Calculated properties

When CrLa2O6 (#15) is calculated with r2SCAN meta-GGA, the CV at 50 K is 38.7 J/(mol K), the CV at 100 K is 89.1 J/(mol K), the CV at 200 K is 146.7 J/(mol K), the CV at 298 K is 174.6 J/(mol K), the CV at 600 K is 207.0 J/(mol K) and the CV at 1000 K is 217.8 J/(mol K).